crystal; space group; method; remark; result
TaScSr2S6; P21/c; DFT-r2SCAN; -; "elastic modulus c11 105 GPa; elastic modulus c12 61.1 GPa; elastic modulus c13 44.8 GPa; elastic modulus c22 132 GPa; elastic modulus c23 44.2 GPa; elastic modulus c33 149 GPa"
Ni12Mn3Ta; P4/mmm; DFT-r2SCAN; -; "elastic modulus c11 285 GPa; elastic modulus c12 156 GPa; elastic modulus c13 154 GPa; elastic modulus c33 267 GPa; elastic modulus c44 136 GPa; elastic modulus c66 140 GPa"
Mn3O5F; P-1; r2SCAN+U; -; "elastic modulus c24 -42.9 GPa; elastic modulus c25 -6.3 GPa; elastic modulus c26 0.0 GPa; elastic modulus c34 10.7 GPa; elastic modulus c35 10.1 GPa; elastic modulus c36 27.1 GPa"
Ga2SiF6; Pnnm; DFT-r2SCAN; -; "elastic modulus c11 21.6 GPa; elastic modulus c12 5.1 GPa; elastic modulus c13 9.7 GPa; elastic modulus c22 21.3 GPa; elastic modulus c23 13.1 GPa; elastic modulus c33 34.1 GPa"
Al4CoB2O10; P21/c; r2SCAN+U; -; elastic modulus c46 -8.5 GPa
CuTi(PO4)2; P21/m; DFT-r2SCAN; -; "elastic modulus c44 44.3 GPa; elastic modulus c55 39.3 GPa; elastic modulus c66 18.3 GPa; elastic modulus c15 6.8 GPa; elastic modulus c25 -3.7 GPa; elastic modulus c35 21.5 GPa"
CuBS2; I-42d; DFT-r2SCAN; -; "elastic modulus c11 189 GPa; elastic modulus c12 88.6 GPa; elastic modulus c13 93.6 GPa; elastic modulus c33 180 GPa; elastic modulus c44 87.7 GPa; elastic modulus c66 96.4 GPa"
InAu4Ag; Cmmm; DFT-r2SCAN; elastically unstable; "elastic modulus c11 160 GPa; elastic modulus c12 119 GPa; elastic modulus c13 70.8 GPa; elastic modulus c22 167 GPa; elastic modulus c23 126 GPa; elastic modulus c33 169 GPa"
Pd2Bi3; R-3c; r2SCAN+rVV10; -; "elastic modulus c11 110 GPa; elastic modulus c12 81.4 GPa; elastic modulus c13 70.6 GPa; elastic modulus c33 94.4 GPa; elastic modulus c44 3.3 GPa; elastic modulus c14 3.6 GPa"
Cu2Pd8Mg; C2/m; DFT-r2SCAN; -; elastic modulus c46 4.5 GPa
Ga2NiPr; Cmmm; DFT-r2SCAN; -; "elastic modulus c11 180 GPa; elastic modulus c12 53.1 GPa; elastic modulus c13 53.4 GPa; elastic modulus c22 193 GPa; elastic modulus c23 63.7 GPa; elastic modulus c33 153 GPa"
Sn5Co2La4; C2/m; DFT-r2SCAN; -; elastic modulus c46 4.6 GPa
Y2AgZn4Al3; P-4m2; DFT-r2SCAN; -; "elastic modulus c11 134 GPa; elastic modulus c12 49.1 GPa; elastic modulus c13 67.0 GPa; elastic modulus c33 132 GPa; elastic modulus c44 45.5 GPa; elastic modulus c66 44.2 GPa"
PtRh2Y; R-3m; DFT-r2SCAN; -; "elastic modulus c11 297 GPa; elastic modulus c12 147 GPa; elastic modulus c13 114 GPa; elastic modulus c33 328 GPa; elastic modulus c44 65.4 GPa; elastic modulus c14 18.8 GPa"
CuSrKH4; P21/m; DFT-r2SCAN; -; "elastic modulus c11 49.7 GPa; elastic modulus c12 9.3 GPa; elastic modulus c13 13.6 GPa; elastic modulus c22 46.4 GPa; elastic modulus c23 13.7 GPa; elastic modulus c33 48.2 GPa"
Mg2NbVO6; R3; r2SCAN+U; -; elastic modulus c15 9.2 GPa
Ni3Mg2Si; R-3m; DFT-r2SCAN; -; "elastic modulus c11 254 GPa; elastic modulus c12 70.3 GPa; elastic modulus c13 81.9 GPa; elastic modulus c33 287 GPa; elastic modulus c44 71.7 GPa; elastic modulus c14 12.7 GPa"
OsC6N4H8Cl4; P-1; r2SCAN+rVV10; -; "elastic modulus c45 -1.4 GPa; elastic modulus c46 -0.3 GPa; elastic modulus c56 -1.1 GPa"
Ir3B2; Imma; DFT-r2SCAN; -; "elastic modulus c44 31.1 GPa; elastic modulus c55 172 GPa; elastic modulus c66 106 GPa"
CuZrHfSc; P4mm; DFT-r2SCAN; -; "elastic modulus c11 162 GPa; elastic modulus c12 43.5 GPa; elastic modulus c13 66.8 GPa; elastic modulus c33 125 GPa; elastic modulus c44 53.7 GPa; elastic modulus c66 35.3 GPa"
MnZnF6; R-3; r2SCAN+U; -; "elastic modulus c11 69.2 GPa; elastic modulus c12 -5.6 GPa; elastic modulus c13 33.3 GPa; elastic modulus c33 108 GPa; elastic modulus c44 50.8 GPa; elastic modulus c14 -21.1 GPa"
CuPt2Ba2; Immm; DFT-r2SCAN; -; "elastic modulus c44 17.6 GPa; elastic modulus c55 14.9 GPa; elastic modulus c66 34.8 GPa"
In4Au3Ca2Si2; Cmmm; DFT-r2SCAN; -; "elastic modulus c11 89.5 GPa; elastic modulus c12 73.4 GPa; elastic modulus c13 50.5 GPa; elastic modulus c22 127 GPa; elastic modulus c23 57.6 GPa; elastic modulus c33 103 GPa"
MnZnSiO4; Cmcm; r2SCAN+U; -; "elastic modulus c11 229 GPa; elastic modulus c12 83.0 GPa; elastic modulus c13 77.8 GPa; elastic modulus c22 267 GPa; elastic modulus c23 128 GPa; elastic modulus c33 324 GPa"
C10H14N3NaO5S; P-1; r2SCAN+rVV10; -; "elastic modulus c11 39.7 GPa; elastic modulus c12 16.2 GPa; elastic modulus c13 21.9 GPa; elastic modulus c22 27.7 GPa; elastic modulus c23 15.9 GPa; elastic modulus c33 43.6 GPa"
Zn5Ta4; I4/mmm; DFT-r2SCAN; -; "elastic modulus c11 210 GPa; elastic modulus c12 88.6 GPa; elastic modulus c13 132 GPa; elastic modulus c33 229 GPa; elastic modulus c44 113 GPa; elastic modulus c66 80.9 GPa"
Ga11ZnCo4; P2/m; DFT-r2SCAN; -; "elastic modulus c44 82.2 GPa; elastic modulus c55 62.2 GPa; elastic modulus c66 79.5 GPa; elastic modulus c15 2.3 GPa; elastic modulus c25 -2.4 GPa; elastic modulus c35 8.3 GPa"
AgCu4Pd3; I4/mmm; DFT-r2SCAN; -; "elastic modulus c11 267 GPa; elastic modulus c12 67.3 GPa; elastic modulus c13 150 GPa; elastic modulus c33 182 GPa; elastic modulus c44 99.3 GPa; elastic modulus c66 16.9 GPa"
Y2Se; Cmcm; r2SCAN+rVV10; -; "elastic modulus c44 31.8 GPa; elastic modulus c55 31.3 GPa; elastic modulus c66 47.5 GPa"
Au7Ag; Fm-3m; DFT-r2SCAN; -; "elastic modulus c11 163 GPa; elastic modulus c12 140 GPa; elastic modulus c44 31.9 GPa"
Zr3NbAl12; P4mm; DFT-r2SCAN; -; "elastic modulus c11 227 GPa; elastic modulus c12 74.0 GPa; elastic modulus c13 53.4 GPa; elastic modulus c33 224 GPa; elastic modulus c44 94.0 GPa; elastic modulus c66 112 GPa"
V11Ru; Immm; DFT-r2SCAN; -; "elastic modulus c11 272 GPa; elastic modulus c12 152 GPa; elastic modulus c13 205 GPa; elastic modulus c22 319 GPa; elastic modulus c23 150 GPa; elastic modulus c33 265 GPa"